With DFT (r2SCAN), we obtain for Ni₂PtZn₂ in C2/m, No. 12 an absorption of a small sphere in water (400 to 700 nm) of 18 μm²/μm³ and an absorption of a small sphere in water (700 to 1350 nm) of 4.6 μm²/μm³.
Calculations on BaHBrCl in Pm, No. 6 with r²SCAN+D4 yield a mean electronic relative permittivity of 3.011 and a long-wavelength refractive index (mean over directions) of 1.735.
Calculations on YPdZnGe2 in I-4m2 with DFT (r2SCAN) yield a permittivity at 633 nm (ε1) of -0.10 and a permittivity at 633 nm (ε2) of 17.
With r²SCAN+rVV10, we obtain for Gd2Ti2O5Te2 in I4/mmm a field gradient Vzz (Gd) of 8.21 ×10²¹ V/m², a field gradient's asymmetry (Gd) of 0.00, a quadrupole coupling size (Gd) of 252 MHz, a highest NQR line (Gd) of 126 MHz, a field gradient Vzz (Ti) of 2.60 ×10²¹ V/m² and a field gradient's asymmetry (Ti) of 0.00.
With HSE06 with spin–orbit coupling, we obtain for the AlAs/AlP interface (substrate: AlP(001)) an electron barrier from the first layer into the second of -0.125 eV, a hole barrier from the first layer into the second of 0.709 eV, a theoretical first layer's gap of 1.67 eV and a theoretical second layer's gap of 2.25 eV.
With hybrid DFT (HSE06), we obtain for the CuGaSeS(110) surface in I2₁2₁2₁, No. 24 (top layer CuGaSe₂, then CuGaS₂, from the bulk band edges) a surface ionization energy of 5.8 eV.
Calculations on Hf₄WC₅ in P6₃/mmc, No. 194 with DFT (r2SCAN) yield an energy of formation of -0.9 eV/atom.
With DFT (r2SCAN), we obtain for double perovskite Gd₂ZnTiO₆ (at a temperature of 600 K) a lattice thermal conductivity (a) of 2.1 W/(m K), a lattice thermal conductivity (b) of 1.9 W/(m K) and a lattice thermal conductivity (c) of 2.1 W/(m K).
With r²SCAN+rVV10 with HSE06 band edges, we obtain for Li on the Be site (Li_Be) in alpha-BeCl₂ (remark: further charges may be stable) a transition level above valence band (0/-1) of 2.67 eV and a transition level below conduction band (0/-1) of 5.19 eV.
With MACE-MPA-0 (machine-learned potential), we obtain for PbCd₃TeSSe₂ in Cm, No. 8 a volume of 32 Å³/atom.
Calculations on MgV5O12 in P1 with r²SCAN+U yield an energy of formation of -2.5 eV/atom.
With DFT (r2SCAN), we obtain for BaTm₂O₄ in Pnma, No. 62 (at a temperature of 300 K) a cubic forces at classical thermal displacements percent of harmonic of 15, a four phonon percent of heat carrying phonons scattering of 4 and a tunnelling percent of conductivity of 6.
With DFT (r2SCAN), we obtain for Y5ZrZn4 in P4/mmm a states at the Fermi level of 0.91 per eV per atom.
Calculations on CuInTiS₄ in Imma, No. 74 with DFT (r2SCAN) yield a shear modulus of 36.3 GPa, a Young's modulus of 95.4 GPa, a Poisson ratio of 0.31, a density of 4.33 g/cm³, a hydrostatic bulk modulus of 85.6 GPa and a universal anisotropy index of 0.36.
Calculations on Mo hopping between interstitial positions in 3C-SiC (charge state 0) with CCSD(T) embedded in RPA+ (remark: this method missed its lab check) yield a migration barrier (in all three dimensions) of 2.69 eV.
Calculations on Rb₆Pd₂O₅ in Cm, No. 8 with r²SCAN shifted to the HSE06 gap yield an onset of direct absorption at 10 per μm of 1.83 eV and an efficiency of an ideal solar cell 0.5 μm thick by direct absorption of 27.3 %.
Calculations on Bi vacancy in Sr2Bi2O2Se3 in C2/m (in the growth that favours it most) with r²SCAN with HSE06 band edges (remark: further charges may be stable) yield a formation energy with Fermi level at valence band top (charge +3) of 1.41 eV, a formation energy with Fermi level at valence band top (charge +1) of 1.39 eV, a formation energy with Fermi level at valence band top (charge -1) of 2.48 eV, a formation energy with Fermi level at valence band top (charge -2) of 2.92 eV and a formation energy with Fermi level at valence band top (charge -3) of 3.58 eV.
With DFT (r2SCAN), we obtain for KGaSi in P6₃/mmc, No. 194 a volume of 27 Å³/atom.
With DFT (r2SCAN), we obtain for Mg₃MoO₆ in R3, No. 146 (at a temperature of 600 K) a lattice thermal conductivity of 3.5 W/(m K), an isotopically pure lattice thermal conductivity of 3.5 W/(m K), a lattice thermal conductivity in 100 nm grains of 2.9 W/(m K), a lattice thermal diffusivity of 0.95 mm²/s, an isochoric heat capacity of 3.63 MJ/(m³ K) and a heat capacity weighted anharmonic linewidth percent of frequency of 4.7.
Calculations on La2TeS in R-3m with r²SCAN+rVV10 yield a band centre from the Fermi level (filled shells, Te 5p) of -3.70 eV, an electrons per atom (filled shells, S 3p) of 4.4 and a band centre from the Fermi level (filled shells, S 3p) of -4.82 eV.
Calculations on Pd9CuIn2 in P4/mmm with DFT (r2SCAN) yield a colour CIELAB (L*) of 83, a colour CIELAB (a*) of 0.00, a colour CIELAB (b*) of 5 and a colour CIELAB (C*) of 5.
Calculations on the Dy₃Mn₂Co₇(112̄6) surface in R3̄m, No. 166 with DFT (r2SCAN) yield a surface energy of 1.7 J/m2.
Calculations on an O vacancy defect (v_O) in Li₂Mg₂(SO₄)₃ in Pbcn, No. 60 (on the 8d position, fractional coordinates 0.18, 0.17, 0.74) with r²SCAN with HSE06 band edges (remark: further charges may be stable) yield a transition level above valence band (+2/+1) of 1.38 eV, a transition level below conduction band (+2/+1) of 6.38 eV, a transition level above valence band (+1/0) of 1.65 eV and a transition level below conduction band (+1/0) of 6.12 eV.
With DFT (r2SCAN), we obtain for Ta2Mn3Co in R-3m an interband ε2 (0.5 eV) of 46, an interband ε2 (0.75 eV) of 35, an interband ε2 (1 eV) of 39, an interband ε2 (1.25 eV) of 42, an interband ε2 (1.5 eV) of 41 and an interband ε2 (2 eV) of 31.